Compound, Space group, Theory, Harmonic heat capacity per volume at 298 K by r2SCAN+U [MJ/(m³·K)]
ZnCrF₆ (zinc chromium fluoride), "R-3, #148", "derived from harmonic phonons (r2SCAN+U, with PBE+U's Born charges)", 2.85
α-Sr₂VO₄, -, "derived from harmonic phonons (r2SCAN+U, with PBE+U's Born charges)", 2.54